Calculations on LaPdSi$_{2}$ (space group No. 63) with GGA-PBEsol yield a conventional cell volume of 306.2 Å³ and a number of formula units Z of 4.
With SevenNet-0 (machine-learned potential), we obtain for HfTiPt$_{9}$In (space group No. 139) a conventional cell volume of 777.7 Å³ and a number of atoms in the cell of 48.
Calculations on W$_{3}$Co$_{20}$B$_{6}$ (space group No. 225) with GGA-PBE yield a conventional cell volume (116 atoms) of 1151 Å³.
With WC, we obtain for Nb$_{2}$Pd (space group No. 140) a conventional cell volume (Z = 4) of 206.1 Å³.
With r²SCAN, we obtain for Mg$_{4}$As$_{7}$P (space group No. 1) a conventional cell volume of 316.4 Å³ and a number of formula units Z of 1.
With r2SCAN+rVV10, we obtain for cubic KClO$_{4}$ (space group No. 216) a conventional cell volume (Z = 4) of 399.6 Å³.
Calculations on Ga$_{5}$AlSb$_{5}$As (space group No. 156) with r2SCAN+rVV10 yield a conventional cell volume (Z = 1) of 330.5 Å³.
Calculations on LiW4Si9P15 (space group P-3m1) with r2SCAN+rVV10 yield a conventional cell volume (Z = 2) of 1081 Å³.
With r2SCAN+rVV10, we obtain for In$_{2}$SiF$_{6}$ (space group No. 225) a conventional cell volume of 579.6 Å³, a number of formula units Z of 4 and a volume per atom of 16.10 Å³.
With MACE-MPA-0 (machine-learned potential), we obtain for NiFe (space group No. 12) a conventional cell volume (Z = 4) of 91.60 Å³ and a volume per atom of 11.45 Å³.
Calculations on LiBO$_{2}$ (space group No. 14) with r²SCAN yield a conventional cell volume of 147.7 Å³ and a number of atoms in the cell of 16.
Calculations on TiO$_{2}$ (space group No. 180) with CHGNet 0.3.0 (machine-learned potential) yield a conventional cell volume of 182.2 Å³ and a number of formula units Z of 3.
Calculations on Li$_{2}$Nb$_{8}$Rh$_{7}$Pt$_{2}$ (space group No. 139) with r2SCAN+rVV10 yield a conventional cell volume of 583.3 Å³, a number of atoms in the cell of 38 and a volume per atom of 15.35 Å³.
With PET-OMat-S (machine-learned potential), we obtain for ScSnTe (space group No. 129) a conventional cell volume (6 atoms) of 151.7 Å³.
With WC, we obtain for RbMgAuSe$_{2}$ (space group No. 67) a conventional cell volume of 551.1 Å³ and a number of atoms in the cell of 20.
Calculations on CaNi$_{3}$ZnAl (space group No. 10) with GGA-PBEsol yield a conventional cell volume (Z = 1) of 87.19 Å³.
With SCAN, we obtain for Si$_{2}$GeC (space group No. 115) a conventional cell volume (Z = 1) of 60.45 Å³ and a volume per atom of 15.11 Å³.
Calculations on CdZnTe2 (space group Pmc21) with PET-OMat-S (machine-learned potential) yield a conventional cell volume of 262.4 Å³ and a number of formula units Z of 2.
Calculations on Rb2PdI6 (space group I4/mmm) with r2SCAN+rVV10 yield a conventional cell volume of 695.7 Å³, a number of formula units Z of 2 and a volume per atom of 38.65 Å³.
Calculations on rock salt ZrC with DFT-LDA yield a conventional cell volume (Z = 4) of 100.5 Å³.
Calculations on Cs$_{2}$SrGe$_{2}$Se$_{2}$S$_{2}$ (space group No. 12) with r²SCAN yield a conventional cell volume of 567.2 Å³, a number of atoms in the cell of 18 and a volume per atom of 31.51 Å³.
Calculations on InP (space group No. 136) with r2SCAN+rVV10 yield a conventional cell volume of 214.7 Å³, a number of formula units Z of 4 and a volume per atom of 26.84 Å³.
With SCAN, we obtain for NbIr (space group Pmma) a conventional cell volume of 185.7 Å³ and a number of formula units Z of 6.
With LAK, we obtain for Mg2BN2Br (space group C2/c) a conventional cell volume of 373.9 Å³, a number of formula units Z of 4 and a volume per atom of 15.58 Å³.
With r²SCAN, we obtain for Ca$_{3}$La$_{3}$In$_{2}$ (space group No. 166) a conventional cell volume (hexagonal axes) of 793.9 Å³ and a number of atoms in the cell of 24.
Calculations on Ba$_{2}$Bi$_{2}$O$_{5}$ (space group No. 14) with r²SCAN yield a conventional cell volume (Z = 2) of 339.3 Å³.
Calculations on Cs4 H4 S1 Se2 Te1 (space group Cm, monoclinic) with optPBE-vdW yield a conventional cell volume of 836.4 Å³ and a number of atoms in the cell of 24.
Calculations on Mo$_{2}$IrAg$_{2}$Pt$_{3}$ (space group No. 25) with HSE yield a conventional cell volume of 122.4 Å³, a number of formula units Z of 1 and a volume per atom of 15.30 Å³.
With r²SCAN, we obtain for RhIrO$_{4}$ (space group No. 31) a conventional cell volume (Z = 2) of 126.0 Å³.
Calculations on Ti$_{5}$Ir (space group No. 12) with r²SCAN yield a conventional cell volume (12 atoms) of 194.4 Å³.
Calculations on LaZr$_{2}$N$_{3}$ (space group No. 71) with GGA-PBEsol yield a conventional cell volume (Z = 2) of 171.6 Å³.
With PET-MAD-S 1.6 (machine-learned potential), we obtain for RhPtZnGa (space group No. 47) a conventional cell volume (4 atoms) of 55.54 Å³ and a volume per atom of 13.89 Å³.